Simulation summary

PtPd (space group I41/amd) by PET-MAD-S 1.6 (machine-learned potential) => energy relative to the CuPt type structure 19.94 meV/atom